Simulation summary

| Crystal | Symmetry | System | Method | Shift of the outer Tm atoms toward the vacuum, relative to the slab midplane [Å] |
|---|---|---|---|---|
| TmNi2B2C | I4/mmm | (101) surface, ending in half a plane of Tm over Ni | DFT-r2SCAN | -0.25 |